DFT results

| Crystal | Symmetry | Functional | Onset of strong absorption (10 per μm) [eV] | Reflectance at 589 nm [%] | Refractive index at 589 nm | Extinction coefficient at 589 nm | Refractive index at 193 nm | Extinction coefficient at 193 nm |
|---|---|---|---|---|---|---|---|---|
| ordered GeSe0.5Te0.5 | Pm | HSE | 1.154 | 42.90 | 4.417 | 1.263 | 1.008 | 2.366 |